| Formula | Symmetry | Theory | Result |
|---|---|---|---|
| Mg3(BO3)2 | R-3 | hybrid DFT (HSE06) | unit cell volume (hexagonal axes) 303.3 Å³; number of formula units Z 3 |
| Ba2CaRuSb3 | Cmcm | DFT (r2SCAN) | unit cell volume (28 atoms) 941.9 Å³ |
| AlGa7P3As5 | Cm, no. 8 | GFN1-xTB (tight binding) | unit cell volume 739.8 Å³; number of atoms in the cell 32; volume per atom 23.12 Å³ |
| In4Ni | Pm-3m, no. 221 | PET-OMat-S (machine-learned potential) | unit cell volume 125.8 Å³; number of atoms in the cell 5 |